First-principles data

Compound, Space group, Method, Undoped conductivity over relaxation time (600 K) [×10¹⁸ per Ω m s], Undoped conductivity over relaxation time (900 K) [×10¹⁸ per Ω m s]
GeSeS, "Pmm2, #25", HSE06+SOC, 0.0011, 0.038